DFT results

compound	space group	theory	reflectance at 450 nm [%]	reflectance at 550 nm [%]	reflectance at 633 nm [%]	reflectance at 650 nm [%]
hexagonal Cu$_{3}$Pt$_{2}$Sr	No. 191	r²SCAN	48	51	57	59